With r2SCAN, we obtain for cuprous oxide (Cu2O) (space group Imma) an energy above hull (E_hull) of 148 meV per atom, a cohesive energy of 3.91 eV atom⁻¹, a total density of states (TDOS) at E_F of 0.005 per eV per atom, a Sommerfeld constant without mass enhancement of 0.033 mJ/(mol K²) and a crystallographic density D_x of 6.07 g/cc. Measurements on Cu2O (Pn-3m) find a cohesive energy of 1094.4 kJ/mol (298 K). Measurements on Cu2O (cubic, Pn-3m) find a density of 6 g/cm³.

With r2SCAN, we obtain for MgPd5 (space group Cmmm) an energy above hull (E_hull) of 0.0 meV per atom, a cohesive energy of 4.04 eV atom⁻¹, a total density of states (TDOS) at E_F of 1.01 per eV per atom, a Sommerfeld constant without mass enhancement of 14.22 mJ/(mol K²) and a crystallographic density D_x of 10.23 g/cc.

With r2SCAN, we obtain for C6NbTa5 (space group C2/m) an energy above hull (E_hull) of 5 meV per atom, a cohesive energy of 8.34 eV atom⁻¹, a total density of states (TDOS) at E_F of 0.28 per eV per atom, a Sommerfeld constant without mass enhancement of 8.0 mJ/(mol K²), a crystallographic density D_x of 13.3 g/cc and a SOC-corrected formation energy of -0.675 eV atom⁻¹.

Calculations on CaScAuZn (space group P4mm) with r2SCAN yield an energy above hull (E_hull) of 46 meV per atom, a cohesive energy of 3.34 eV atom⁻¹, a total density of states (TDOS) at E_F of 0.57 per eV per atom, a Sommerfeld constant without mass enhancement of 5.36 mJ/(mol K²), a crystallographic density D_x of 6.78 g/cc and a SOC-corrected formation energy of -0.602 eV atom⁻¹.

Calculations on CuPZr (space group I4/mmm) with r2SCAN yield an energy above hull (E_hull) of 97 meV per atom, a cohesive energy of 5.26 eV atom⁻¹, a total density of states (TDOS) at E_F of 0.37 per eV per atom, a Sommerfeld constant without mass enhancement of 2.58 mJ/(mol K²) and a crystallographic density D_x of 6.81 g/cc.

Calculations on Sr2Pd3Zn4Al (space group P-4m2) with r2SCAN yield an energy above hull (E_hull) of 75 meV per atom, a cohesive energy of 3.04 eV atom⁻¹, a total density of states (TDOS) at E_F of 0.41 per eV per atom, a Sommerfeld constant without mass enhancement of 9.7 mJ/(mol K²) and a crystallographic density D_x of 6.56 g/cc.

Calculations on Cu2RuSc2 (space group I4/mmm) with r2SCAN yield an energy above hull (E_hull) of 0.0 meV per atom, a cohesive energy of 4.86 eV atom⁻¹, a total density of states (TDOS) at E_F of 0.41 per eV per atom, a Sommerfeld constant without mass enhancement of 4.85 mJ/(mol K²) and a crystallographic density D_x of 6.81 g/cc.

Calculations on VSe5 (space group Cmcm) with r2SCAN+rVV10 yield an energy above hull (E_hull) of 15 meV per atom, a cohesive energy of 3.49 eV atom⁻¹, a total density of states (TDOS) at E_F of 0.02 per eV per atom, a Sommerfeld constant without mass enhancement of 0.36 mJ/(mol K²) and a crystallographic density D_x of 5.17 g/cc.